First-principles data

AgNiPt2 (R-3m) was studied in WC (remark: other calculations of this phase find no net moment), where its total spin moment per formula unit equals 1.05 μB.